Calculated properties

* GeY2Zn in C2/m: DFT (PBEsol) volume of the unit cell 172.3 Å³, number of formula units Z 2
* GeS2 in P41212: mBEEF unit cell volume 301.0 Å³, number of atoms in the cell 12
* P3SZr2 in P4mm: r2SCAN+rVV10 unit-cell volume (6 atoms) 101.2 Å³
* HfPtSe6Sn in R3: vdW-DF3-opt2 unit cell volume (hexagonal axes, 27 atoms) 662.1 Å³
* Mg5Sc3 in I4/mmm: hybrid DFT (HSE06) unit cell volume 368.3 Å³, number of formula units Z 2, volume per atom 23.02 Å³
* Y2MgZn2 in P4/mbm: DFT (r2SCAN) unit-cell volume 232.8 Å³, number of formula units Z 2
* Ca2MgNi2O6 in Amm2: DFT (r2SCAN) volume of the conventional unit cell (44 atoms) 492.3 Å³
* CaNaSb in P-62m: r2SCAN+rVV10 volume of the unit cell (Z = 3) 256.6 Å³
* GaRh3Zn2 in P4/mmm: DFT (r2SCAN) unit-cell volume (6 atoms) 79.98 Å³
* BePd2 in I4/mmm: DFT (r2SCAN) volume of the conventional unit cell 74.22 Å³, number of atoms in the cell 6
* HfMo in Cmmm: MACE-MPA-0 (machine-learned potential) unit-cell volume 73.44 Å³, number of formula units Z 2
* LaCu2Si2 in I4/mmm: PET-MAD-S 1.6 (machine-learned potential) unit-cell volume (Z = 2) 169.0 Å³, volume per atom 16.90 Å³
* Al7O12Rh in P-1: hybrid DFT (HSE06) cell volume V 384.8 Å³, number of formula units Z 2
* Mg4S5Sr in C2/m: DFT (r2SCAN) unit cell volume 392.2 Å³, number of formula units Z 2
* AlO5Sr2Y in P2_1/c: DFT (r2SCAN) unit cell volume 1058 Å³, number of formula units Z 8
* titanium digermanide (TiGe2) in I4/mmm: hybrid DFT (HSE06) cell volume (6 atoms) 95.38 Å³, volume per atom 15.90 Å³